Computed values

Calculations on MoH [P63/mmc] with DFT-r2SCAN yield a minimum plasma energy ħω_p over all directions of 3.84 eV, a ħω_p (largest principal component) of 6.80 eV, a root mean square Fermi velocity of 4.65 10⁵ m/s, a ρ × λ of 9.7 10⁻¹⁶ Ω m², a resistivity–mean free path product along the most favorable axis of 5.7 10⁻¹⁶ Ω m² and a ρλ along the worst axis of 14.8 10⁻¹⁶ Ω m².

With SevenNet-0 (machine-learned potential), we obtain for AuNi2Si [Fm-3m] (remark: without LO-TO splitting) a highest-frequency Γ mode without LO–TO splitting of 198 cm^-1.

With G0W0 from r2SCAN, we obtain for rhombohedral GaCrV2O6 [R3, No. 146] (start: r²SCAN) a spin splitting of the conduction band edge (r2SCAN+G0W0) of 1.33 eV and a quasiparticle spin splitting of the VB edge in r²SCAN-based G_0W_0 of 1.44 eV.

Calculations on PdPt3 [Pm-3m] with EAM (force field) yield a cell volume per atom of 15 Å^3/atom.

With DFT-PBE, we obtain for USbAs [P4/nmm] a magnetization M of 0.0 μB/atom.

Calculations on rhombohedral EuCu4As2 [R-3m, No. 166] with r2SCAN+rVV10 yield a largest site-resolved magnetic moment of 6.72 μB, a net magnetization of 0.71 T, a modulus of the electron spin polarization P(E_F) of 42 % and a min(E_non-FM) − E_FM of 5 meV per magnetic atom.

Calculations on rhombohedral BiCoO3 (bismuth cobaltite) [R-3, No. 148] with r2SCAN+rVV10 yield a heat of formation of -1.3 eV per atom.

Calculations on Ru4GeSi3 [R3] (on the lattice of Co4GeSi3) with DFT-PBEsol yield a mean nearest-neighbour distance of 2.298 Å and a mean distance between the ruthenium site and the 13 closest atoms of 2.537 Å.

With r2SCAN, we obtain for 675 °C-annealed WS2 with a MoS2 content of 25% and tantalum doping of 10^20.62 cm⁻³ (growth conditions: 800 °C, anion share 1, 10^−4 bar hydrogen) (remark: hydrogen from H2 or its compound with the anion, whichever gives it the lower chemical potential; an upper limit) a common logarithm of the compensating charge per cubic centimetre of 12.

With r2SCAN+rVV10, we obtain for monoclinic RbAgB2Se4 [P2/m, No. 10] a D_calc of 4.42 g cm⁻³ and a cohesive energy E_c of 3.82 eV per atom.

With PET-OMat-S (machine-learned potential), we obtain for trigonal BaSb2O6 (barium antimonate) [P-31m, No. 162] a Tr(κ_L)/3 at 300 K of 7.105 W m⁻¹ K⁻¹, a κ_L perpendicular to c at 300 K of 8.742 W m⁻¹ K⁻¹, a lattice thermal conductivity κ_L along c at 300 K of 3.831 W m⁻¹ K⁻¹ and an isotropic average of the lattice thermal conductivity tensor at 300 K in the absence of isotopic disorder of 7.154 W m⁻¹ K⁻¹.

Calculations on orthorhombic IrWO5 [Amm2, No. 38] (+1% uniaxial strain along [010]) with DFT-r2SCAN yield a DOS within ~0.2 eV of E_F of 0.229 states/eV per atom, an E_strained − E_unstrained of 1.553 meV per atom and a uniaxial normal stress (compression negative) of 3.923 GPa.

Calculations on rhombohedral ordered AlP0.5Sb0.5 [R-3m, No. 166] with PET-OMat-S (machine-learned potential) yield a heat of formation of -0.1 eV per atom.

Calculations on monoclinic CaBeB2O5 [P2_1/c, No. 14] with DFT-r2SCAN yield a magnetization M of 0.0 μB/atom.

With DFT-r2SCAN, we obtain for tetragonal CaBiO2Br [I4mm, No. 107] a calculated smallest direct gap of 2.90 eV.

With r2SCAN+U, we obtain for CoSi2O5 [Cccm] a heat of formation of -2.6 eV per atom.

With DFT-PBEsol, we obtain for a (110) film of RuNi (about 9 Å thick ({100} on the underlying cubic axes), with W for the outermost Ru) a calculated bandgap of 0.0 eV.

With DFT-r2SCAN, we obtain for rhombohedral CsCu4P2 [R-3m, No. 166] a cell volume per atom of 18 Å^3/atom.

Calculations on rhombohedral perovskite BiAlO3 with r2SCAN, for one domain at 0 K yield an absolute c-axis piezoelectric strain coefficient d_33 of 17.7 pC/N.

With DFT-r2SCAN, we obtain for LiZnAlF6 [Cmmm] a heat of formation of -3.3 eV per atom.

Calculations on SnSiP [P-3m1] with DFT-r2SCAN yield a spin polarization of the current (negative for minority spin) of 0.0 %, a minimum plasma energy ħω_p over all directions of 0.88 eV, a ħω_p (largest principal component) of 5.58 eV, a ρ × λ of 21.9 10⁻¹⁶ Ω m², a resistivity–mean free path product along the most favorable axis of 15.1 10⁻¹⁶ Ω m² and a ρλ along the worst axis of 243.2 10⁻¹⁶ Ω m².

With DFT-r2SCAN, we obtain for trigonal KRh3O6 [P-31m, No. 162] a D_calc of 4.76 g cm⁻³, a signed distance to the hull of all other phases (positive above) of 66 meV per atom, a cohesive energy E_c of 4.50 eV per atom and a DOS(E_F) of 0.75 per eV per atom.

With DFT-PBE, we obtain for W5P4 [I4/m] a D_calc of 12.12 g cm⁻³, a signed distance to the hull of all other phases (positive above) of 21 meV per atom, a cohesive energy E_c of 6.56 eV per atom and a DOS(E_F) of 0.34 per eV per atom.

Calculations on monoclinic NiFe2F6 [C2/m, No. 12] (element: Fe) with r2SCAN+U+V yield an average linear-response Hubbard U (r2SCAN) of 5.41 eV and a mean extended Hubbard parameter V for metal–ligand pairs (r2SCAN, linear response) of 0.89 eV.